GaHgSeBr (space group P3m1)
functional: r2SCAN+rVV10
layer strain when freed: -0.2 %
layer spacing in the crystal: 9.30 Å
shortest contact between layers: 3.74 Å